Computed values

Crystal & Symmetry & Theory & Result \\
\hline
Cu2CdTiSe2Te2 & Fmm2 & PET-MAD-S 1.6 (machine-learned potential) & volume of the unit cell 829.4 Å³; number of atoms in the cell 32 \\
Cs2F & P-4m2 & r²SCAN+rVV10 & unit cell volume (Z = 1) 176.8 Å³ \\
Y2Ni3Si5 & Ibam & DFT-r2SCAN & conventional cell volume (Z = 4) 595.2 Å³; volume per atom 14.88 Å³ \\
Cs$_{2}$CuO$_{2}$ & P4$_{2}$/mbc & r²SCAN+rVV10 & volume of the unit cell (20 atoms) 451.2 Å³ \\
Ga$_{4}$P$_{3}$As & P$\bar{4}$m2 & DFT-PBE & unit cell volume (8 atoms) 175.5 Å³ \\
CdMgSSe & R3m & DFT (LDA) & unit-cell volume (hexagonal axes) 591.2 Å³; number of formula units Z 6 \\
CsRbSrSe2O8 & R3m & MACE-MPA-0 (machine-learned potential) & cell volume (hexagonal axes, 39 atoms) 707.2 Å³ \\
VCuNi & P$\bar{6}$m2 & r²SCAN+rVV10 & cell volume 34.71 Å³; number of atoms in the cell 3 \\
TiMo$_{2}$Ge$_{2}$ & P4/mbm & DFT-PBEsol & unit cell volume 151.7 Å³; number of formula units Z 2; volume per atom 15.17 Å³ \\
Nb$_{2}$Ru & P$\bar{3}$m1 & DFT (LDA) & unit-cell volume (Z = 2) 95.41 Å³ \\
TaNbAs2 & Pc & DFT-PBEsol & unit cell volume 136.6 Å³; number of formula units Z 2 \\
MnFeNi & P3m1 & DFT-PBEsol & unit-cell volume (Z = 1) 30.52 Å³ \\
PtAg3 & Pm-3m & vdW-DF2 & cell volume V (Z = 1) 76.46 Å³ \\
La3Mg4Cu4 & Immm & DFT-r2SCAN & volume of the conventional unit cell (Z = 2) 497.4 Å³; volume per atom 22.61 Å³ \\
K$_{2}$TiO$_{3}$ & Cmc2$_{1}$ & DFT-PBE & unit cell volume 472.8 Å³; number of formula units Z 4 \\
Pt$_{3}$As$_{2}$Se$_{2}$ & I2$_{1}$3 & MACE-MPA-0 (machine-learned potential) & unit cell volume 539.2 Å³; number of atoms in the cell 28 \\